Simulation summary

r2SCAN run on In2CrO6 in I-42m finished: volume of the conventional unit cell (18 atoms) = 222.0 Å³
r2SCAN run on Nb₃Ga₂ in P4/mbm finished: unit cell volume = 167.4 Å³, number of formula units Z = 2